First-principles data

| Crystal | Symmetry | Method | Result |
|---|---|---|---|
| CoCu | P4/mmm | MEAM (force field) | cell volume V 23.30 Å³; number of formula units Z 1; volume per atom 11.65 Å³ |
| MgZnSi2O6 | R3 | GGA-PBEsol | cell volume V (hexagonal axes) 268.1 Å³; number of formula units Z 3 |
| Pd3 Sb1 Zn1 | P21/m | r²SCAN | cell volume V 160.1 Å³; number of atoms in the cell 10 |
| MgCd5S3Se3 | P3m1 | HSE | cell volume V 321.0 Å³; number of atoms in the cell 12 |
| Ca2 Fe2 Na1 O5 | C2 | r2SCAN+U | cell volume V (40 atoms) 468.8 Å³; volume per atom 11.72 Å³ |
| Co1 Fe4 In4 Ir3 Ti4 | P-43m | GGA-PBEsol | cell volume V 227.4 Å³; number of atoms in the cell 16 |
| NbRh3 | Pm-3m | r²SCAN | cell volume V 57.80 Å³; number of atoms in the cell 4 |
| arsenolite (As4O6) | Fd-3m | r2SCAN+rVV10 | cell volume V (80 atoms) 1303 Å³; volume per atom 16.29 Å³ |
| Be1 Mg2 S1 Se2 | Imm2 | r²SCAN | cell volume V 261.6 Å³; number of formula units Z 2 |
| Ga1 In1 K2 O4 | P2/m | MACE-MPA-0 (machine-learned potential) | cell volume V 111.1 Å³; number of formula units Z 1 |
| B1 Li1 Se2 | I-42d | r2SCAN+rVV10 | cell volume V 281.0 Å³; number of formula units Z 4; volume per atom 17.56 Å³ |
| Cs1 I3 Tl2 | P-3m1 | HSE | cell volume V 296.3 Å³; number of atoms in the cell 6; volume per atom 49.39 Å³ |
| Au8 Cr1 | I4/mmm | GGA-PBEsol | cell volume V 301.4 Å³; number of atoms in the cell 18; volume per atom 16.75 Å³ |
| AgInSiS4 | I-4 | r2SCAN+rVV10 | cell volume V (Z = 2) 330.7 Å³; volume per atom 23.62 Å³ |
| Al1 Au1 S2 | C2/m | SG4 | cell volume V (8 atoms) 151.0 Å³ |
| Al1 Cu1 Se2 | P42/m | PET-OMAD-S (machine-learned potential) | cell volume V (Z = 2) 196.6 Å³ |